- Sc₃CF₃ (space group R3̄, #148): r²SCAN+rVV10 formation energy relative to the convex hull 40 meV atom⁻¹, cohesive energy (E_coh) 6.01 eV per atom, DOS(E_F) 0.48 per eV per atom, Sommerfeld constant without mass enhancement 7.98 mJ/(mol K²), crystal density 3.71 g/cm3
- TiPtS₄ (space group I4₁md, #109): PBEsol+DMFT Sommerfeld coefficient 2.022 mJ/(mol K²)
- KLiN2H4S2O6 (space group P21): DFT (r2SCAN) heat capacity C_v at 50 K 58 J/(mol K), heat capacity C_v at 100 K 106 J/(mol K), heat capacity C_v at 200 K 170 J/(mol K), heat capacity C_v at 298 K 218 J/(mol K), heat capacity C_v at 600 K 301 J/(mol K), heat capacity C_v at 1000 K 342 J/(mol K)
- Mg₃TiSe₅ (space group P2₁/m, #11): PET-MAD, harmonic, at constant volume, on a structure that the potential relaxed and DFT didn't harmonic vibrational heat capacity at T = 298 K using a machine-learning force field (MLFF) 211.5 J/(mol K)